Simulation summary

| crystal | space group | system | functional | theoretical E_g [eV] |
|---|---|---|---|---|
| Ag2LiCl3 | Fmmm | - | DD-RSH-CAM | 4.05 |
| ZnCdTe2 | P-4m2 | - | TM | 1.18 |
| XeF4 | I4/m | +3% shear strain between [001] and [110] | HSE06+D3 | 5.31 |
| Al2In3P4As | R3m | - | r2SCAN | 1.29 |
| SnIn3La4 | I4/mmm | - | r2SCAN | 0.00 |
| GaNa3P2 | Ibam | - | HSE06 | 1.84 |
| Au2Cr | Pnma | - | TASK | 0.00 |
| CaRu2Sb2 | I4/mmm | - | revTPSS | 0.00 |
| SnCdNa2Se4 | I-4 | - | PBEsol | 1.31 |
| Ba4Sn3O10 | Cmce | - | HSE06 | 4.66 |
| CuIr7 | Fm-3m | -2% biaxial strain in the (001) plane | HSE06 | 0.00 |
| RuTiSi | P-62m | - | r2SCAN | 0.00 |
| BiCu2LaO2Se2 | P4mm | - | HISS | 1.54 |
| AlYN2 | P3m1 | biaxially strained by -1.5% in the (10-10) plane, cell otherwise fixed | HSE06 | 2.96 |
| NbZrC2 | P-3m1 | - | HSEsol | 0.00 |
| (110) Al2Sr3Ge4 surface | C2/m | 3.9 Å slab | HSE12 | 0.73 |